DFT results

Crystal  Space group  Method  Atomic volume [Å³/atom]
HgTi₂O₅ (mercury titanium oxide)  P-1  r2SCANh  13.7